Calculated properties

Q: What does r2SCAN give for CrFe4 (Fmmm, no. 69)?
A: The total magnetic moment per formula unit is 9.38 μB.

Q: What does PBEsol give for Fe2Co6PdPtNi6 (I-42m, no. 121) (remark: another spin order may be lower)?
A: The total spin moment is 19.72 μB per formula unit.

Q: What does r2SCAN give for KCuF4 (P-62m, no. 189)?
A: The magnetic moment is 0.00 μB/formula unit.

Task: estimate the rMS-RPBEl result for Zr2FeIn (P4/mmm, no. 123).
Answer: total spin moment 0.65 μB per formula unit

Task: estimate the AM05 result for PuRu (Pm-3m) (remark: doubtful).
Answer: net magnetic moment 4.26 μB/formula unit

Task: estimate the r2SCAN result for V6WMo3 (P21/m).
Answer: total magnetic moment 1.18 μB/formula unit

Q: What does r2SCAN give for NiCuSi2 (Pmmm, no. 47)?
A: The net magnetisation per formula unit is 0.00 μB.

Task: estimate the PBEsol result for CaRh2Si2 (I4/mmm, no. 139).
Answer: magnetic moment per formula unit 0.00 μB

Task: estimate the r2SCAN+rVV10 result for NaLiGa2Te4 (I-4, no. 82).
Answer: net magnetic moment 0.00 μB/formula unit

Task: estimate the r2SCAN+rVV10 result for EuGdAgS3 (C2/m, no. 12) (remark: the magnetic order is undecided).
Answer: magnetic moment 14.00 μB per formula unit

Task: estimate the r2SCAN result for V4Cd5O12 (C2/c, no. 15) (remark: another spin order may be lower).
Answer: net magnetisation per formula unit 6.00 μB

Task: estimate the r2SCAN result for KPt2P2 (C2/m).
Answer: magnetic moment per formula unit 0.00 μB

Task: estimate the r2SCAN result for Hf3RhO (Cmcm, no. 63).
Answer: net magnetisation per formula unit 0.00 μB

Task: estimate the r2SCAN+U+rVV10 result for CaVCl4 (C2/m, no. 12).
Answer: net magnetisation per formula unit 3.0 μB

Task: estimate the r2SCAN+rVV10 result for C10H14Cu2N4O8 (P-1).
Answer: net moment 0.50 μB/formula unit

Task: estimate the r2SCAN result for Zr2Co2Cd (P4/mbm, no. 127).
Answer: magnetic moment 0.00 μB/formula unit

Task: estimate the WC result for Cu2Sb-type diiron arsenide (remark: other calculations of this phase find no net moment).
Answer: magnetic moment 3.27 μB/formula unit

Task: estimate the PBEsol result for PdCo4 (I4/mmm, no. 139) (remark: another spin order may be lower).
Answer: magnetic moment per formula unit 6.90 μB

Task: estimate the r2SCAN+rVV10 result for CaSn2F6 (Cmc21, no. 36).
Answer: magnetic moment 0.00 μB/formula unit

Q: What does HSE06 give for Si2OBr6 (Pa-3, no. 205)?
A: The net magnetic moment is 0.00 μB per formula unit.

Q: What does r2SCAN give for Y2Hf3CN4 (R-3m)?
A: The total magnetic moment per formula unit is 0.00 μB.

Task: estimate the SCAN result for Hf12O23 (P1, no. 1).
Answer: net moment per formula unit 0.00 μB

Task: estimate the PBEsol result for Be8PbSi8Sb15 (C2, no. 5).
Answer: total magnetic moment per formula unit 0.00 μB

Q: What does HSEsol give for trinickel phosphide (I-4, no. 82)?
A: The total spin moment is 0.8 μB per formula unit.